Calculated properties

DFT (PBEsol) gives the strontium titanium zirconium oxide Sr₂TiZrO₆ (P4/mmm, #123) a cell volume of 130.0 Å³ and a number of formula units Z of 1.
r2SCAN meta-GGA gives perovskite NaZnF₃ a unit cell volume (Z = 4) of 231.2 Å³.